First-principles data

Calculations on tetragonal PbMg$_4$Si [P4/mmm, no. 123] with DFT-r2SCAN yield an energy above hull of 24 meV/atom, a cohesive energy of 2.55 eV/atom, a states at Fermi level of 0.02 per eV per atom, an unenhanced Sommerfeld coefficient of 0.30 mJ/(mol K²), a density of 3.87 g/cm³ and a formation energy with spin-orbit coupling of -0.174 eV/atom.

With PBEsol+DMFT, we obtain for Ca2NiAuIn4 [Amm2] an electronic heat capacity coefficient γ of 7.624 mJ/(mol K²).

Calculations on orthorhombic Cu$_2$Mg$_5$Y [Immm, no. 71] with DFT-r2SCAN yield an energy above hull of 46 meV/atom, a cohesive energy of 2.64 eV/atom, a states at Fermi level of 0.51 per eV per atom, an unenhanced Sommerfeld coefficient of 9.60 mJ/(mol K²) and a density of 3.42 g/cm³.

With PBEsol+DMFT, we obtain for tetragonal Al$_2$ZnTi$_3$ [P4/mmm, no. 123] an electronic heat capacity coefficient γ of 18.162 mJ/(mol K²).

With DFT-r2SCAN, we obtain for fluorite-type Sn$_2$Pt an energy above hull of 0.0 meV/atom, a cohesive energy of 4.51 eV/atom, a states at Fermi level of 0.30 per eV per atom, an unenhanced Sommerfeld coefficient of 2.13 mJ/(mol K²), a density of 10.56 g/cm³ and a formation energy with spin-orbit coupling of -0.416 eV/atom.

With DFT-r2SCAN, we obtain for orthorhombic Ga$_2$Ca$_2$BaGe$_2$ [Immm, no. 71] an energy above hull of 8 meV/atom, a cohesive energy of 3.49 eV/atom, a states at Fermi level of 0.26 per eV per atom, an unenhanced Sommerfeld coefficient of 4.34 mJ/(mol K²) and a density of 4.52 g/cm³.

Calculations on tetragonal Al$_2$Cu$_2$Pt$_2$TiSc [P-4m2, no. 115] with DFT-r2SCAN yield an energy above hull of 29 meV/atom, a cohesive energy of 5.20 eV/atom, a states at Fermi level of 0.49 per eV per atom, an unenhanced Sommerfeld coefficient of 9.20 mJ/(mol K²), a density of 9.29 g/cm³ and a formation energy with spin-orbit coupling of -0.812 eV/atom.

Calculations on trigonal SnV$_3$Se$_8$ [P-3m1, no. 164] with PBEsol+DMFT yield an electronic heat capacity coefficient γ of 44.65 mJ/(mol K²).

With PBEsol+DMFT, we obtain for tetragonal Zn$_2$Rh$_4$MgGe [P4/mmm, no. 123] an electronic heat capacity coefficient γ of 6.128 mJ/(mol K²).

With DFT-r2SCAN, we obtain for tetragonal PdNi$_2$Co [P4/mmm, no. 123] an energy above hull of 51 meV/atom, a cohesive energy of 4.50 eV/atom, a states at Fermi level of 0.89 per eV per atom, an unenhanced Sommerfeld coefficient of 8.36 mJ/(mol K²) and a density of 9.98 g/cm³.

With DFT-r2SCAN, we obtain for tetragonal InNi$_7$Ge$_2$ [I4/mmm, no. 139] an energy above hull of 128 meV/atom, a cohesive energy of 4.38 eV/atom, a states at Fermi level of 0.40 per eV per atom, an unenhanced Sommerfeld coefficient of 9.4 mJ/(mol K²) and a density of 8.63 g/cm³.

Calculations on orthorhombic Ce$_2$GeNbN$_5$ [Cmc2$_1$, no. 36] with DFT-r2SCAN yield an energy above hull of 52 meV/atom, a cohesive energy of 5.89 eV/atom, a states at Fermi level of 0.47 per eV per atom, an unenhanced Sommerfeld coefficient of 9.99 mJ/(mol K²) and a density of 7.37 g/cm³.